First-principles data

Compound & Symmetry & Functional & Result \\
\hline
orthorhombic dinickel nitride & Pbcn, #60 & optB88-vdW & density of states within about 0.4 eV of the Fermi level 0.911 states/eV per atom \\
arsenopyrite-type rhodium diantimonide & - & r2SCAN & mean phonon frequency 154 cm-1; Debye temperature of the mean phonon frequency 296 K; widest phonon gap 0 cm-1; zero point energy 28.7 meV/atom; isochoric specific heat at 298 K 0.205 J/(g K) \\